## K<sub>4</sub>Er<sub>3</sub>TmTe<sub>8</sub> in R-3m, no. 166
DFT-HSE06 results
remark: 4f levels left out
calculated band gap: 1.95 eV

## Mg<sub>3</sub>Se<sub>2</sub>S in Cc, no. 9, n-type conduction
HSE06+SOC results
S (900 K, doping 1e+18 cm⁻³): -453 μV/K
S (900 K, doping 1e+19 cm⁻³): -261 μV/K
S (900 K, doping 1e+20 cm⁻³): -118 μV/K

## periclase (magnesia)
derived from diffusion Monte Carlo on cohesion (with LDA's fixed nodes) and from the RPA on formation and cohesion (on r2SCAN's orbitals) results
cohesive-energy deficit in the random-phase approximation (RPA): 0.15 eV per atom

## HgZn<sub>2</sub>Te<sub>3</sub> in P3m1, no. 156, +2.4% shear strain between [1-100] and [11-20]
DD-PBE0 results
calculated band gap: 0.71 eV

## wurtzite-stannite Cu<sub>2</sub>CdSiS<sub>4</sub>, point defect Mg<sub>Cu</sub>
r2SCAN with HSE06 band edges results
remark: further charges may be stable
(+1/0) charge transition level above the VBM: 2.29 eV
(+1/0) charge transition level below the CBM: 0.04 eV

## C8H2O4F4·2H2O in P21/c
r2SCAN+rVV10 results
first-neighbor distance r(H–O): 0.97 angstrom
first-neighbor distance r(C–O): 1.23 angstrom
first-neighbor distance r(C–F): 1.33 angstrom
shortest C–C distance: 1.38 angstrom

## NbRhGe in F-43m, no. 216, point defect In<sub>Ge</sub>, in the growth that favours it most
r2SCAN with HSE06 band edges results
formation energy ΔE<sub>f</sub> with the Fermi level at the center of the bandgap: 0.88 eV

## Ba3Ca5 in Cmmm
DFT-r2SCAN results
average net Bader charge per Ba atom: 0.56 e
average net Bader charge per Ca atom: -0.33 e